Simulation summary

Task: estimate the r²SCAN result for Li2ZrAs2 [P-3m1].
Answer: conventional cell volume (5 atoms) 93.20 Å³ and volume per atom 18.64 Å³

Task: estimate the r2SCAN+rVV10 result for CsCu2NbSe2S2 [P-4].
Answer: conventional cell volume 968.6 Å³ and number of atoms in the cell 32